First-principles data

1. Ti4Cr3C2N5 (R3m, no. 160): r²SCAN net magnetic moment μ 0.54 μB/atom
2. BaS (Pm-3m), holes: HSE06 with spin–orbit coupling peak thermoelectric power factor per relaxation time at 300 K 21 ×10¹⁰ W/(m K² s), peak thermoelectric power factor per relaxation time at 600 K 64 ×10¹⁰ W/(m K² s), peak thermoelectric power factor per relaxation time at 900 K 110 ×10¹⁰ W/(m K² s)
3. ZrSn2O6 (P-31m): r²SCAN formation energy -2.39 eV atom⁻¹
4. hcp Al, uniaxially strained by +0.8% along [0001]: vdW-DF3-opt1 lowest Γ-point phonon frequency excluding acoustic modes (imaginary reported as negative) 129.4 cm^-1